formula  space group  theory  result
GaCo₃Fe₂  P-3m1  r²SCAN  3d-projected local density of states at the Fermi level per eV per iron atom 0.076; 3d-projected local density of states at the Fermi level per eV per cobalt atom 0.17; 4s-projected local density of states at the Fermi level per eV per gallium atom 0.036; 4p-projected local density of states at the Fermi level per eV per gallium atom 0.20
Ti₃Zr₂S₂  C2/m  r²SCAN  4d-projected local density of states at the Fermi level per eV per zirconium atom 0.46; 3d-projected local density of states at the Fermi level per eV per titanium atom 0.86; 3p-projected local density of states at the Fermi level per eV per sulfur atom 0.035
La2AgAuSi2  P-6m2  r²SCAN  5d-projected local density of states at the Fermi level per eV per lanthanum atom 0.57; 4f-projected local density of states at the Fermi level per eV per lanthanum atom 0.031; 4d-projected local density of states at the Fermi level per eV per silver atom 0.035; 5d-projected local density of states at the Fermi level per eV per gold atom 0.026; 3p-projected local density of states at the Fermi level per eV per silicon atom 0.12
NiWB  Pnma  r²SCAN  5d-projected local density of states at the Fermi level per eV per tungsten atom 0.66; 3d-projected local density of states at the Fermi level per eV per nickel atom 0.75; 2p-projected local density of states at the Fermi level per eV per boron atom 0.19
Ga₃RhSc₂YGe₂  Amm2  r²SCAN  4p-projected local density of states at the Fermi level per eV per germanium atom 0.065
YPd4P2  Cmmm  r²SCAN  4d-projected local density of states at the Fermi level per eV per yttrium atom 0.43; 4d-projected local density of states at the Fermi level per eV per palladium atom 0.26; 3p-projected local density of states at the Fermi level per eV per phosphorus atom 0.25
CuGd₂Si₃  Fmmm  r²SCAN  5d-projected local density of states at the Fermi level per eV per gadolinium atom 0.49; 4f-projected local density of states at the Fermi level per eV per gadolinium atom 0.023; 3d-projected local density of states at the Fermi level per eV per copper atom 0.063; 3p-projected local density of states at the Fermi level per eV per silicon atom 0.091
Ni5IrGa6  C2/m  r²SCAN  3d-projected local density of states at the Fermi level per eV per nickel atom 0.61; 5d-projected local density of states at the Fermi level per eV per iridium atom 0.77; 4s-projected local density of states at the Fermi level per eV per gallium atom 0.045; 4p-projected local density of states at the Fermi level per eV per gallium atom 0.23